Calculated properties

Ni15Mo2Eu2 in R-3m / PBE+U / unit-cell volume (hexagonal axes, 57 atoms): 761.5 Å³